{"formula": "Zr2Pd2Zn", "sg": "P4/mbm, #127", "xc": "r2SCAN", "energy above the convex hull [meV atom⁻¹]": 61, "E_coh [eV per atom]": 4.78, "D(EF) [per eV per atom]": 0.73, "band-structure Sommerfeld coefficient γ_band [mJ/(mol K²)]": 8.60, "theoretical density [g/cm^3]": 8.31}
{"formula": "Mg3Zr3N", "sg": "Fd-3m, #227", "xc": "r2SCAN", "energy above the convex hull [meV atom⁻¹]": 93, "E_coh [eV per atom]": 4.36, "D(EF) [per eV per atom]": 0.68, "band-structure Sommerfeld coefficient γ_band [mJ/(mol K²)]": 11.13, "theoretical density [g/cm^3]": 4.58}
{"formula": "SrCeCuSe4", "sg": "P21/m, #11", "xc": "r²SCAN+rVV10", "energy above the convex hull [meV atom⁻¹]": 8, "E_coh [eV per atom]": 4.58, "D(EF) [per eV per atom]": 0.52, "band-structure Sommerfeld coefficient γ_band [mJ/(mol K²)]": 8.54, "theoretical density [g/cm^3]": 5.89}
{"formula": "Ti4C3Sb", "sg": "P63/mmc", "xc": "r2SCAN", "energy above the convex hull [meV atom⁻¹]": 4, "E_coh [eV per atom]": 6.40, "D(EF) [per eV per atom]": 0.27, "band-structure Sommerfeld coefficient γ_band [mJ/(mol K²)]": 5.12, "theoretical density [g/cm^3]": 5.83, "spin-orbit-corrected formation energy per atom [eV per atom]": -0.880}
{"formula": "V5MoFe2", "sg": "I4/mmm, #139", "xc": "r2SCAN", "energy above the convex hull [meV atom⁻¹]": 24, "E_coh [eV per atom]": 4.87, "D(EF) [per eV per atom]": 0.56, "band-structure Sommerfeld coefficient γ_band [mJ/(mol K²)]": 10.64, "theoretical density [g/cm^3]": 7.31}
{"formula": "Sc2Mg2Pd", "sg": "I4/mmm", "xc": "r2SCAN", "energy above the convex hull [meV atom⁻¹]": 23, "E_coh [eV per atom]": 3.50, "D(EF) [per eV per atom]": 0.46, "band-structure Sommerfeld coefficient γ_band [mJ/(mol K²)]": 5.45, "theoretical density [g/cm^3]": 3.85}
{"formula": "ZrTaCo", "sg": "Fmmm, #69", "xc": "r2SCAN", "energy above the convex hull [meV atom⁻¹]": 72, "E_coh [eV per atom]": 6.27, "D(EF) [per eV per atom]": 0.81, "band-structure Sommerfeld coefficient γ_band [mJ/(mol K²)]": 5.73, "theoretical density [g/cm^3]": 11.08, "spin-orbit-corrected formation energy per atom [eV per atom]": -0.151}
{"formula": "La2Ir7Al12", "sg": "P-6, #174", "xc": "r2SCAN", "energy above the convex hull [meV atom⁻¹]": 17, "E_coh [eV per atom]": 5.73, "D(EF) [per eV per atom]": 0.20, "band-structure Sommerfeld coefficient γ_band [mJ/(mol K²)]": 9.9, "theoretical density [g/cm^3]": 9.32, "spin-orbit-corrected formation energy per atom [eV per atom]": -0.920}